Computed values

crystal  space group  method  band center ε_3p − E_VBM of occupied S states [eV]
CsLiPbS2  C2/m, no. 12  r2SCAN+rVV10  -1.56